First-principles data

With r²SCAN, we obtain for W₂N [P6₃/mmc] a superconducting pairing gap of 0.50 meV, a relative width of the superconducting gap distribution of 50 %, a London magnetic penetration depth of 45 nm, a coherence length of 140 nm, a renormalized Sommerfeld coefficient γ_0(1 + λ_ep) of 6.1 mJ/(K² mol of formula units) and a N(E_F) for both spins of 0.54 per eV per atom.
With r²SCAN, we obtain for ScGe₃ [Cmcm] a superconducting pairing gap of 0.15 meV, a relative width of the superconducting gap distribution of 65 %, a London magnetic penetration depth of 45 nm, a coherence length of 790 nm, a renormalized Sommerfeld coefficient γ_0(1 + λ_ep) of 4.3 mJ/(K² mol of formula units) and a N(E_F) for both spins of 0.31 per eV per atom.